With r²SCAN+D3(BJ), we obtain for HfSeTe in Cm a conventional cell volume (30 atoms) of 849.0 Å³.
Calculations on MnGeO₄ in Cmmm with MACE-MPA-0 (machine-learned potential) (remark: not the ground state) yield a conventional cell volume (Z = 2) of 115.9 Å³ and a volume per atom of 9.656 Å³.
Calculations on BaZnTiSe₄ in P4/nbm with r²SCAN+rVV10 yield a conventional cell volume (14 atoms) of 407.1 Å³.
With AM05, we obtain for Pd₂Cu₃ in C2/m a conventional cell volume (10 atoms) of 126.1 Å³.